MoSe2 (P21/m), sheet, 2 layers
functional: PBE+D3(BJ)
cleaving energy: 0.5 J m⁻²

ordered GeSb2Se0.5Te3.5 (Cm), atomically thin sheet, layer number N = 1
functional: DFT-LDA
cleaving energy: 0.3 J m⁻²

1T-HfS2 (P-3m1), atomically thin sheet, 2 layers thick
functional: PBE+D3(BJ)
cleaving energy: 0.4 J m⁻²

hexagonal GaTe, atomically thin sheet, 2 layers thick
functional: DFT-LDA
cleaving energy: 0.2 J m⁻²